Task: estimate the r2SCAN result for Al2FeW2Si4 in I4/mmm, tetragonal.
Answer: bulk modulus K 193 GPa

Task: estimate the r2SCAN result for ReThB4 in Cmmm, orthorhombic.
Answer: ε″ (interband, 3 eV) 14 and ε″ (interband, 5 eV) 13

Q: What does r2SCAN give for ordered ScPd2Ga0.5Al0.5 in P4/mmm, tetragonal?
A: The DOS at EF is 0.47 per eV per atom.

Task: estimate the r²SCAN+rVV10 result for C10H18N2O2 in P-1.
Answer: conduction-band density-of-states effective mass 9.9 m0, effective conduction band density of states (300 K) 7.8e+20 per cm³, energy separation to the next conduction band 0.01 eV, effective mass of a hole (m*h) 20 m0, hole DOS mass mdh 15 m0 and effective density of states at the valence band edge at room temperature 1.4e+21 per cm³

Task: estimate the r2SCAN result for ordered Cd0.4Hg0.4Zn0.2Se in R3m, rhombohedral (+2.4% (10-10) biaxial strain, out-of-plane dimension fixed).
Answer: lowest zone-center optical phonon frequency (negative if imaginary) 20.38 cm^-1

Q: What does LDA give for CrPdO4 in I41md, tetragonal (remark: doubtful: it includes the strain energy of another functional's geometry)?
A: The ΔEf is -1.52 eV atom⁻¹.

Q: What does r2SCAN give for ZnAu2La2 in C2/m, monoclinic?
A: The ε″ (interband, 0.5 eV) is 105, the ε″ (interband, 0.75 eV) is 66, the ε″ (interband, 1 eV) is 47, the ε″ (interband, 1.25 eV) is 32, the ε″ (interband, 1.5 eV) is 22 and the ε″ (interband, 2 eV) is 13.

Task: estimate the r2SCAN result for LaTiO2N in Imma.
Answer: mean atomic volume 12.2 Å³ per atom

Q: What does r2SCAN give for Hf4C3N in R-3m, rhombohedral?
A: The density is 12.89 g cm⁻³, the energy above the convex hull of competing phases is 8 meV atom⁻¹, the cohesive energy (E_coh) is 7.98 eV atom⁻¹ and the density of states at the Fermi level is 0.14 per eV per atom.

Task: estimate the r2SCAN result for Au3La2Ge in Pmm2, orthorhombic.
Answer: theoretical E_gap 0.00 eV

Q: What does r²SCAN+rVV10 with HSE06 band edges give for ThTe(110) on top of Mg2V2O7(001) (remark: this method failed a lab check: a barrier's change between two metals on one substrate)?
A: The φBn is 0.33 eV and the φBp is 3.89 eV.

Q: What does r²SCAN+rVV10 give for Ge2VSe4 in R-3m, rhombohedral?
A: The Ge 4s electron count per atom (filled states) is 1.8, the occupied Ge 4s band centre relative to EF is -7.09 eV, the Ge 4p electron count per atom (filled states) is 2.1, the V 3d electron count per atom (filled states) is 3.7, the occupied V 3d band centre relative to EF is -1.70 eV and the Se 4p electron count per atom (filled states) is 4.4.